Calculated properties

| Formula | Symmetry | Method | Remark | Result |
|---|---|---|---|---|
| Cr2N5Nb2Ta | No. 44 | HSE06 | - | unit cell volume (Z = 2) 198.7 Å³ |
| O3SrZn2 | No. 36 | HSE06 | - | unit cell volume (Z = 4) 342.7 Å³ |
| Ag2Cl4CuLi | No. 42 | r²SCAN | - | unit cell volume (Z = 4) 738.1 Å³ |
| As3PbPd4 | No. 44 | r²SCAN | - | unit cell volume 294.2 Å³; number of atoms in the cell 16; volume per atom 18.39 Å³ |
| P3SeZr2 | No. 99 | r2SCAN+rVV10 | - | unit cell volume 105.2 Å³; number of formula units Z 1 |
| Ni2P2Zr | No. 139 | r²SCAN | - | unit cell volume 128.9 Å³; number of atoms in the cell 10 |
| O6PdY2Zn | No. 148 | MACE-MPA-0 (machine-learned potential) | - | unit cell volume (hexagonal axes, 30 atoms) 370.4 Å³ |
| B8CrFe | No. 12 | GGA-PBE | - | unit cell volume (Z = 2) 147.4 Å³; volume per atom 7.371 Å³ |
| TaPt6Sn | P4/mmm | BEEF-vdW | - | unit cell volume 133.3 Å³; number of formula units Z 1 |
| wurtzite InSb | No. 186 | LAK | - | unit cell volume (Z = 2) 150.6 Å³ |
| Ti2Mo2Rh | I4/mmm | r²SCAN | - | unit cell volume (10 atoms) 152.7 Å³ |
| Ag2HgSiTe4 | No. 31 | r2SCAN+rVV10 | - | unit cell volume 494.7 Å³; number of formula units Z 2 |
| CuLaOSb | No. 129 | r²SCAN | - | unit cell volume (8 atoms) 164.4 Å³; volume per atom 20.55 Å³ |
| Al2AsGaP2 | No. 44 | GGA-PBE | - | unit cell volume (Z = 2) 260.8 Å³ |
| BaCuFeO3 | No. 139 | r2SCAN+U | - | unit cell volume (24 atoms) 340.1 Å³ |
| SrTi2HfO6 | R32 | r²SCAN | doubtful | unit cell volume (hexagonal axes) 350.0 Å³; number of formula units Z 3; volume per atom 11.67 Å³ |
| Ca2Ge3PPt4 | No. 115 | r²SCAN | - | unit cell volume 185.8 Å³; number of atoms in the cell 10 |
| AlBN2 | No. 38 | vdW-DF-C09 | doubtful: it relaxed to a cell whose proportions differ from the given one's by over 8% | unit cell volume 80.27 Å³; number of atoms in the cell 8; volume per atom 10.03 Å³ |
| MgO10Si4Sr | No. 130 | r²SCAN | - | unit cell volume 865.3 Å³; number of formula units Z 4 |
| K4AgAuBr10 | P4mm | GGA-PBEsol | - | unit cell volume 513.1 Å³; number of atoms in the cell 16 |
| AlCs2H5 | No. 123 | GGA-PBEsol | - | unit cell volume 150.6 Å³; number of atoms in the cell 8 |
| AlAsBaF2O3 | No. 190 | GGA-PBEsol | - | unit cell volume (Z = 2) 224.8 Å³ |
| C4Hf3Ta | No. 166 | r²SCAN | - | unit cell volume (hexagonal axes, 24 atoms) 290.4 Å³; volume per atom 12.10 Å³ |
| B2 CdSc | No. 221 | GGA-PBEsol | - | unit cell volume 42.35 Å³; number of formula units Z 1 |